Zn2MnSbO6 [#11] | r2SCAN+U | sizes of spin moments (with spin-orbit coupling, Mn) 3.37 μB
Na2CuMnI6 [#146] | r2SCAN+U+rVV10 | sizes of spin moments (with spin-orbit coupling, Cu) 0.16 μB | sizes of spin moments (with spin-orbit coupling, Mn) 4.47 μB | net spin moment (with spin-orbit coupling) 4.18 μB per formula unit
TiVWAl [#216] | r2SCAN | sizes of spin moments (with spin-orbit coupling, Ti) 0.63 μB | sizes of spin moments (with spin-orbit coupling, V) 1.23 μB | sizes of spin moments (with spin-orbit coupling, W) 0.31 μB | net spin moment (with spin-orbit coupling) 0.15 μB per formula unit
Rb2YPuO6 [Fm-3m] | r2SCAN+U | sizes of spin moments (with spin-orbit coupling, Pu) 1.16 μB
Na3Ca3OsO8 [R-3m] | r2SCAN | sizes of spin moments (with spin-orbit coupling, Os) 0.43 μB | net spin moment (with spin-orbit coupling) 0.94 μB per formula unit
MgMnAu2O6 [#15] | r2SCAN+U | sizes of spin moments (with spin-orbit coupling, Mn) 2.49 μB
Ce3Tl [#221] | r2SCAN | sizes of spin moments (with spin-orbit coupling, Ce) 1.38 μB | net spin moment (with spin-orbit coupling) 4.91 μB per formula unit
Pu4PS3 [#139] | r2SCAN | sizes of spin moments (with spin-orbit coupling, Pu) 4.68 μB
Tl4PaU3S12 [#229] | r2SCAN+rVV10 | sizes of spin moments (with spin-orbit coupling, U) 1.07 μB
Tl2CdMoF6 [#225] | r2SCAN+U | sizes of spin moments (with spin-orbit coupling, Mo) 1.79 μB | net spin moment (with spin-orbit coupling) 3.32 μB per formula unit
Ti2IrZn2 [#65] | r2SCAN | sizes of spin moments (with spin-orbit coupling, Ti) 0.57 μB
Ra2CaReO6 [#225] | r2SCAN | sizes of spin moments (with spin-orbit coupling, Re) 0.44 μB | net spin moment (with spin-orbit coupling) 0.96 μB per formula unit
CrSb2Se4 [C2/m] | r2SCAN+rVV10 | sizes of spin moments (with spin-orbit coupling, Cr) 3.44 μB | net spin moment (with spin-orbit coupling) 3.99 μB per formula unit
Cs3RbPu2Br9 [#12] | r2SCAN+rVV10 | sizes of spin moments (with spin-orbit coupling, Pu) 4.98 μB
Fe2HfSnO6 [#1] | r2SCAN+U | sizes of spin moments (with spin-orbit coupling, Fe) 3.39 μB
FePt6In [P4/mmm] | r2SCAN | sizes of spin moments (with spin-orbit coupling, Fe) 3.62 μB
VPd2Pt [#139] | r2SCAN | sizes of spin moments (with spin-orbit coupling, V) 1.47 μB
Mg2CoIrAs2 [#72] | r2SCAN | sizes of spin moments (with spin-orbit coupling, Co) 1.16 μB
Ba2NiPuO6 [#225] | r2SCAN+U | sizes of spin moments (with spin-orbit coupling, Ni) 1.63 μB | sizes of spin moments (with spin-orbit coupling, Pu) 2.05 μB | net spin moment (with spin-orbit coupling) 3.87 μB per formula unit
Na4NiI6F [#8] | r2SCAN+U+rVV10 | sizes of spin moments (with spin-orbit coupling, Ni) 1.52 μB
ordered Na1.5Li0.5PaS3 [#12] | r2SCAN | sizes of spin moments (with spin-orbit coupling, Pa) 0.84 μB
Tl-1212 TlBa2YCu2O7 | r2SCAN | sizes of spin moments (with spin-orbit coupling, Cu) 0.49 μB
TaVGe [P-62m] | r2SCAN | sizes of spin moments (with spin-orbit coupling, Ta) 0.17 μB | sizes of spin moments (with spin-orbit coupling, V) 1.27 μB | net spin moment (with spin-orbit coupling) 1.27 μB per formula unit
Tl2RuOF5 [#107] | r2SCAN | sizes of spin moments (with spin-orbit coupling, Ru) 1.32 μB | sizes of spin moments (with spin-orbit coupling, O) 0.49 μB